Computed values

| crystal | symmetry | method | result |
|---|---|---|---|
| orthorhombic lanthanum cuprate | - | r²SCAN | unit cell volume (28 atoms) 381.6 Å³ |
| BeAlBS4 | I-4 | r²SCAN | unit cell volume (Z = 2) 237.3 Å³ |
| 1T-titanium diselenide | - | DFT-LDA | cell volume V (3 atoms) 59.49 Å³ |
| F1 Ge1 N1 | Pca21 | r2SCAN+rVV10 | volume of the conventional unit cell 149.8 Å³; number of formula units Z 4; volume per atom 12.48 Å³ |
| In1 K1 Se2 | R-3m | mBEEF | conventional cell volume (hexagonal axes) 333.1 Å³; number of atoms in the cell 12 |
| Ba5Ge3 | I4/mcm | r²SCAN | unit cell volume 1221 Å³; number of formula units Z 4 |
| Mn2 O8 Os1 Pb1 | Cmmm | r2SCAN+U | unit cell volume (Z = 2) 267.6 Å³ |
| Co3 Pt1 Si8 | Cmmm | GGA-PBEsol | conventional cell volume 317.9 Å³; number of formula units Z 2 |
| As1 Mo1 P3 W1 | Cm | PET-MAD-S 1.6 (machine-learned potential) | volume of the unit cell 184.6 Å³; number of atoms in the cell 12; volume per atom 15.38 Å³ |
| X1-Sm2SiO5 | - | r²SCAN | unit cell volume (32 atoms) 424.0 Å³; volume per atom 13.25 Å³ |
| Cl2 Cu1 F2 Sb1 | P4mm | DFT-LDA | cell volume V (Z = 1) 100.0 Å³; volume per atom 16.67 Å³ |
| Ge1 K2 Mg1 Te4 | I-42m | GGA-PBEsol | cell volume V (16 atoms) 510.1 Å³; volume per atom 31.88 Å³ |